the relaxation of a second structure type (r2SCAN) gives LaPtSb (P6₃/mmc) a calculated change of the functional's gap to the half-Heusler form of 0.30 eV and a change of volume to the half-Heusler form of 4.2 %.